DFT results

tetragonal Nb<sub>4</sub>Ir<sub>5</sub>Zn intermetallic (P4/mmm, tetragonal) by r2SCAN meta-GGA → interband ε<sub>2</sub> averaged over 800–2500 nm 24
hexagonal RhZn<sub>15</sub> intermetallic (P-6m2, hexagonal) by r2SCAN meta-GGA → interband ε<sub>2</sub> averaged over 800–2500 nm 48
orthorhombic Pd<sub>2</sub>ZrSi (palladium zirconium silicide) (Cmcm, orthorhombic) by r2SCAN meta-GGA → interband ε<sub>2</sub> averaged over 800–2500 nm 26
TaPt6Cu5 (Cmmm) by r2SCAN meta-GGA → interband ε<sub>2</sub> averaged over 800–2500 nm 42
rhombohedral Mn<sub>3</sub>Co<sub>3</sub>Si<sub>2</sub> (manganese cobalt silicide) (R3m, rhombohedral) by r2SCAN meta-GGA → interband ε<sub>2</sub> averaged over 800–2500 nm 22
monoclinic La<sub>2</sub>IrSi<sub>2</sub> (lanthanum iridium silicide) (C2/m, monoclinic) by r2SCAN meta-GGA → interband ε<sub>2</sub> averaged over 800–2500 nm 27
Sr3Ga2Ge4 (C2/m) by r2SCAN meta-GGA → interband ε<sub>2</sub> averaged over 800–2500 nm 11
orthorhombic Fe<sub>3</sub>Ni<sub>2</sub>Pd<sub>2</sub> intermetallic (Cmmm, orthorhombic) by r2SCAN meta-GGA → interband ε<sub>2</sub> averaged over 800–2500 nm 34
CsTi3Bi5 (P6/mmm) by r²SCAN+rVV10 → interband ε<sub>2</sub> averaged over 800–2500 nm 14
BaNi6Ga12 (R-3m) by r2SCAN meta-GGA → interband ε<sub>2</sub> averaged over 800–2500 nm 53
tetragonal Pd<sub>12</sub>CuSn<sub>3</sub> intermetallic (P4/mmm, tetragonal) by r2SCAN meta-GGA → interband ε<sub>2</sub> averaged over 800–2500 nm 51
PdAg4Au (C2/m) by r2SCAN meta-GGA → interband ε<sub>2</sub> averaged over 800–2500 nm 23
monoclinic TaNbSe<sub>3</sub> (tantalum niobium selenide) (P2<sub>1</sub>/m, monoclinic) by r2SCAN meta-GGA → interband ε<sub>2</sub> averaged over 800–2500 nm 16
tetragonal Cu<sub>5</sub>AgAu<sub>4</sub> intermetallic (P4/mmm, tetragonal) by r2SCAN meta-GGA → interband ε<sub>2</sub> averaged over 800–2500 nm 7.4
orthorhombic Pd<sub>2</sub>B (palladium boride) (Pnnm, orthorhombic) by r2SCAN meta-GGA → interband ε<sub>2</sub> averaged over 800–2500 nm 8.8
tetragonal LaPd<sub>4</sub>Se<sub>2</sub> (lanthanum palladium selenide) (P4<sub>2</sub>/mnm, tetragonal) by r2SCAN meta-GGA → interband ε<sub>2</sub> averaged over 800–2500 nm 17
Ba2Ge3 (Cmcm) by r2SCAN meta-GGA → interband ε<sub>2</sub> averaged over 800–2500 nm 22
Hf2IrGa (P21/m) by r2SCAN meta-GGA → interband ε<sub>2</sub> averaged over 800–2500 nm 35
rhombohedral Tb<sub>2</sub>AuAl<sub>6</sub>Si<sub>4</sub> (terbium gold aluminum silicide) (R-3m, rhombohedral) by r2SCAN meta-GGA → interband ε<sub>2</sub> averaged over 800–2500 nm 17
tetragonal Mn<sub>2</sub>O<sub>2</sub>Se (I4/mmm, tetragonal) by r2SCAN meta-GGA → interband ε<sub>2</sub> averaged over 800–2500 nm 4.0
orthorhombic LaOsRhB<sub>2</sub> (lanthanum osmium rhodium boride) (F222, orthorhombic) by r2SCAN meta-GGA → interband ε<sub>2</sub> averaged over 800–2500 nm 20
La4RuCl5 (C2/m) by r²SCAN+rVV10 → interband ε<sub>2</sub> averaged over 800–2500 nm 4.3
tetragonal CaNb<sub>2</sub>Rh<sub>3</sub> intermetallic (P4/mmm, tetragonal) by r2SCAN meta-GGA → interband ε<sub>2</sub> averaged over 800–2500 nm 43
tetragonal Cr<sub>3</sub>MnAl<sub>2</sub> intermetallic (P4mm, tetragonal) by r2SCAN meta-GGA → interband ε<sub>2</sub> averaged over 800–2500 nm 25